YNiAl5 (space group P4/mmm, tetragonal)
functional: r2SCAN meta-GGA
remark: metallic, and in good metals electrons carry most of the heat
κ_e (Wiedemann–Franz, 300 K): 66 W/(m K)
B/G: 1.33
longitudinal acoustic velocity: 7.06 km s⁻¹
transverse speed of sound: 4.33 km s⁻¹
average sound velocity: 4.78 km s⁻¹
θ_D: 551 K
minimum lattice thermal conductivity κ_min: 1.3 W/(m K)

Ho2RhSi3 (space group P63/mmc, hexagonal)
functional: r2SCAN meta-GGA
remark: metallic, and in good metals electrons carry most of the heat
κ_e (Wiedemann–Franz, 300 K): 22 W/(m K)
B/G: 1.48
longitudinal acoustic velocity: 5.37 km s⁻¹
transverse speed of sound: 3.20 km s⁻¹
average sound velocity: 3.54 km s⁻¹
θ_D: 397 K
minimum lattice thermal conductivity κ_min: 0.93 W/(m K)

YZr2Rh3 (space group P4/mmm, tetragonal)
functional: r2SCAN meta-GGA
remark: metallic, and in good metals electrons carry most of the heat
κ_e (Wiedemann–Franz, 300 K): 21 W/(m K)
B/G: 4.05
longitudinal acoustic velocity: 4.59 km s⁻¹
transverse speed of sound: 1.98 km s⁻¹
average sound velocity: 2.23 km s⁻¹
θ_D: 251 K
minimum lattice thermal conductivity κ_min: 0.68 W/(m K)

AuInSn (space group P42/mmc, tetragonal)
functional: r2SCAN meta-GGA
remark: metallic, and in good metals electrons carry most of the heat
κ_e (Wiedemann–Franz, 300 K): 55 W/(m K)
B/G: 4.22
longitudinal acoustic velocity: 3.11 km s⁻¹
transverse speed of sound: 1.32 km s⁻¹
average sound velocity: 1.49 km s⁻¹
θ_D: 153 K
minimum lattice thermal conductivity κ_min: 0.38 W/(m K)